DFT results

r2SCAN+rVV10 shifted to the HSE06 gap run on RbSrNbSe4 (space group P21/m) finished: refractive index at long wavelengths = 2.35, electronic permittivity = 5.53, refractive index at 589 nm = 2.59, birefringence at long wavelengths = 0.084, birefringence at 589 nm = 0.141, onset of direct absorption at 1 per μm = 2.72 eV